Simulation summary

r²SCAN predicts that Ti3Sn2C2 (space group R-3m, No. 166) has a cell volume V (hexagonal axes) of 336.0 Å³, a number of atoms in the cell of 21 and a volume per atom of 16.00 Å³.
BLYP gives AlB2-type NbB2 (space group P6/mmm, No. 191) a cell volume V of 28.77 Å³ and a number of atoms in the cell of 3.
r²SCAN predicts that RbDy(CO3)2 (space group C2/c, No. 15) has a cell volume V of 538.4 Å³ and a number of atoms in the cell of 40.
MACE-MPA-0+D3(BJ) (machine-learned potential) gives SeS3 (space group P1) a cell volume V (Z = 1) of 111.5 Å³.
HSE gives ZnO (space group I4/m, No. 87) a cell volume V of 226.8 Å³, a number of formula units Z of 8 and a volume per atom of 14.18 Å³.
r²SCAN predicts that YAg3 (space group Pmmn) has a cell volume V (8 atoms) of 160.6 Å³ and a volume per atom of 20.08 Å³.
r²SCAN predicts that BaPt3O4 (space group Pm-3n, No. 223) has a cell volume V of 214.1 Å³ and a number of atoms in the cell of 16.
PET-OMAD-S (machine-learned potential) gives La2Pd2SiAs (space group P-6m2, No. 187) a cell volume V of 129.9 Å³, a number of formula units Z of 1 and a volume per atom of 21.65 Å³.
r2SCAN+rVV10 gives Na5LaSe4 (space group I-42d, No. 122) a cell volume V (Z = 4) of 987.6 Å³.
r²SCAN predicts that delta-MoN (space group P6_3mc, No. 186) has a cell volume V (16 atoms) of 160.6 Å³.
DFT-LDA gives CdSnAt4 (space group P2_1/m, No. 11) a cell volume V (Z = 2) of 466.8 Å³.
MACE-MPA-0 (machine-learned potential) gives MgMnSn2H6 (space group Amm2) a cell volume V of 272.4 Å³ and a number of formula units Z of 2.
GGA-PBEsol predicts that RbK4CuO2Te (space group P4/mmm, No. 123) has a cell volume V (Z = 1) of 259.7 Å³.
HSE06+D3 predicts that GeSi9 (space group R3m, No. 160) has a cell volume V (hexagonal axes, 30 atoms) of 593.7 Å³.
Stillinger-Weber (force field) predicts that ZnTe (space group P6_3mc, No. 186) has a cell volume V of 340.6 Å³ and a number of atoms in the cell of 12.
HSE gives Sr2NiH4 (space group I4/mmm, No. 139) a cell volume V of 202.2 Å³ and a number of atoms in the cell of 14.
MACE-MPA-0 (machine-learned potential) gives ZnIn2SnN4 (space group Pmm2, No. 25) a cell volume V (8 atoms) of 120.1 Å³.
DFT-LDA predicts that La2RuMnO6 (space group Fm-3m, No. 225) has a cell volume V (40 atoms) of 450.6 Å³ and a volume per atom of 11.26 Å³.
GGA-PBEsol predicts that CsNa4Cl5 (space group Immm, No. 71) has a cell volume V of 528.4 Å³ and a number of formula units Z of 2.
r²SCAN predicts that SrCa2Sb2 (space group P-3m1, No. 164) has a cell volume V of 182.5 Å³ and a number of atoms in the cell of 5.
GGA-PBEsol predicts that RuPtRh4Co2Al8 (space group P2/m, No. 10) has a cell volume V (Z = 1) of 205.2 Å³.
r2SCAN+rVV10 predicts that Cs2PrF5 (space group Pnma) has a cell volume V of 669.1 Å³, a number of atoms in the cell of 32 and a volume per atom of 20.91 Å³.
GGA-PBEsol predicts that NbZr2SnO8 (space group Amm2) has a cell volume V of 271.3 Å³ and a number of atoms in the cell of 24.
GFN1-xTB (tight binding) gives Nb8V (space group I4/mmm, No. 139) a cell volume V (Z = 2) of 319.9 Å³.